formula; symmetry; theory; mean distance from the Sc site to its 6 nearest neighbours [Å]
AsBiP4Sc6; C2/m; r²SCAN; 2.738